- caesium praseodymium sulfate [Pnna], calculated at 300 K: r2SCAN frequency below which heat is carried in 100 nm grains (50%) 44 cm-1, frequency below which heat is carried in 100 nm grains (90%) 164 cm-1
- Mn4P6ON12 [I-43m], at 300 K: r2SCAN frequency below which heat is carried in 100 nm grains (50%) 97 cm-1, frequency below which heat is carried in 100 nm grains (90%) 409 cm-1
- LaGaIrO6 [P-31c], calculated at 300 K: r2SCAN frequency below which heat is carried in 100 nm grains (50%) 63 cm-1, frequency below which heat is carried in 100 nm grains (90%) 192 cm-1
- RbKCa2Sb2 [P4mm], at 300 K: r2SCAN+rVV10 frequency below which heat is carried in 100 nm grains (50%) 46 cm-1, frequency below which heat is carried in 100 nm grains (90%) 195 cm-1
- InSbSe [Cm], calculated at 300 K: r2SCAN+rVV10 frequency below which heat is carried in 100 nm grains (50%) 41 cm-1, frequency below which heat is carried in 100 nm grains (90%) 75 cm-1
- tricalcium tungstate [R-3], calculated at 300 K: r2SCAN frequency below which heat is carried in 100 nm grains (50%) 71 cm-1, frequency below which heat is carried in 100 nm grains (90%) 211 cm-1
- LaYSe3 [Pnma], at 300 K: r2SCAN+rVV10 frequency below which heat is carried in 100 nm grains (50%) 63 cm-1, frequency below which heat is carried in 100 nm grains (90%) 137 cm-1
- lacroixite (NaAl(PO4)F), calculated at 300 K: r2SCAN frequency below which heat is carried in 100 nm grains (50%) 155 cm-1, frequency below which heat is carried in 100 nm grains (90%) 449 cm-1
- K2MgH4 [I4/mmm], calculated at 300 K: r2SCAN frequency below which heat is carried in 100 nm grains (50%) 75 cm-1, frequency below which heat is carried in 100 nm grains (90%) 214 cm-1
- LiCaVF6 [P312], at 300 K: r2SCAN+U frequency below which heat is carried in 100 nm grains (50%) 77 cm-1, frequency below which heat is carried in 100 nm grains (90%) 215 cm-1
- Ba2CrO4 [P2_1/c], calculated at 300 K: r2SCAN+U frequency below which heat is carried in 100 nm grains (50%) 47 cm-1, frequency below which heat is carried in 100 nm grains (90%) 342 cm-1
- Sr3Te2Se [P-3m1], calculated at 300 K: r2SCAN+rVV10 frequency below which heat is carried in 100 nm grains (50%) 68 cm-1, frequency below which heat is carried in 100 nm grains (90%) 112 cm-1